Calculated properties

BEEF-vdW gives the tetragonal Ti2Sn (0 0 1) surface [I4/mmm, tetragonal] (slab thickness = 13.5 Å) a calculated band gap E_g of 0.00 eV. HSE06 predicts that Co at the Ge position in pseudowollastonite-type BaGeO3 (8f site at (0.12, 0.46, 0.25)) has a (1+/0) thermodynamic transition level above the valence band edge of 0.58 eV, a (1+/0) thermodynamic transition level below the conduction band edge of 4.84 eV, a (0/1-) thermodynamic transition level above the valence band edge of 2.17 eV, a (0/1-) thermodynamic transition level below the conduction band edge of 3.25 eV, a (1-/2-) thermodynamic transition level above the valence band edge of 4.56 eV and a (1-/2-) thermodynamic transition level below the conduction band edge of 0.86 eV.